Calculated properties

With r2SCAN+rVV10 with HSE06 band edges, we obtain for Fd-3m Ge(100) on I4/mmm Na4OI2(001) an Ev(Ge) - Ev(Na4OI2) of 1.77 eV and an Ec(Ge) - Ec(Na4OI2) of -1.29 eV.
Calculations on Ba6Mn5O16 (Cmce, orthorhombic) with HSE06 hybrid DFT yield a calculated bandgap of 3.72 eV.
With DFT (PBEsol), we obtain for CsBaAu3 (Cmcm, orthorhombic) an elastic shear modulus of 12 GPa and a Young's modulus of elasticity of 30 GPa.
With r2SCAN meta-GGA, we obtain for NbO(PO4) (P4/n) (at 600 K) a wavenumber below which vibrational modes carry 50% of the heat current of 99 cm^-1 and a wavenumber below which vibrational modes carry 90% of the heat current of 789 cm^-1.
With r2SCAN+rVV10, we obtain for NiAl2Se4 (R-3m, rhombohedral) a mean Ni Bader volume of 11.5 Å³, a mean Al Bader volume of 6.5 Å³ and a mean Se Bader volume of 33.2 Å³.
With r2SCAN meta-GGA, we obtain for Ba3Sr2In4 (P-3m1, trigonal) a bare intraband plasma frequency ħω_p of 2.65 eV, a minimum unscreened plasma energy over polarizations of 2.43 eV, a lowest plasmon energy of 9.29 eV, a LSPR quality factor −ε′/ε″ (λ = 633 nm) of 0.33, an αs (opaque sample) of 41 % and a luminous transmittance of a 10 nm thick film of 34 %.
Calculations on W at an interstitial site (W(i)) in silicon with r2SCAN with HSE06 band edges yield an E(1+/0) - E_VBM of 0.46 eV and a donor ionization energy (1+/0) of 0.69 eV. When Si (Fd-3m) is measured, the defect level above the valence band is 0.4 eV (for W, donor, interstitial W, DLTS) and the defect level above the valence band is 0.4 eV (for W, donor, probably interstitial).
With r2SCAN+rVV10, we obtain for K3Sm2ErTe6 (C2/m, monoclinic) an energy separation between the two highest valence bands of 0.00 eV.
With r2SCAN meta-GGA, we obtain for Ba3FeMoTcO9 (P4mm, tetragonal) (wavelength: 555, thickness: 200) a lowest plasma energy ħω_p over all polarisations of 0.27 eV, an ωp,mid/ωp,max (principal values) of 1, an energy width ΔE of the transparent range above the lowest plasmon resonance of 0.41 eV, a reflectivity at 555 nm of 28 %, a LSPR quality factor −ε′/ε″ (λ = 555 nm) of 0.00 and a color coordinate L* of 57.
Calculations on ferric bromide (P1, triclinic) with r2SCAN+U+rVV10 yield a magnetic moment per atom of 0.00 μB per atom.
Calculations on Ca4PdPt3 (P4/mmm, tetragonal) with r2SCAN meta-GGA yield an absorptive part of the interband relative permittivity at 3 eV of 4.9 and an absorptive part of the interband relative permittivity at 5 eV of 3.8.
With r2SCAN+U+rVV10, we obtain for CoSeO3·H2O (P21/c, monoclinic) a valence-band density-of-states effective mass of 7.1 mₑ, a valence band effective density of states Nv at 300 K of 4.8e+20 cm^-3 and a separation of the two highest valence bands in the VBM spin channel of 0.00 eV.